When hexagonal cesium auride oxide (P63/mmc) is calculated with MACE-MPA-0 (machine-learned potential), the unit-cell volume (10 atoms) is 393.3 Å³ and the volume per atom is 39.33 Å³.